First-principles data

Pt₂Al₃ (P3̄m1, no. 164)
functional: r2SCAN, from the Fermi surface
mean plasma frequency: 5.53 eV

Sc3ZrN4 (Pm-3m)
functional: r2SCAN, from the Fermi surface
mean plasma frequency: 4.94 eV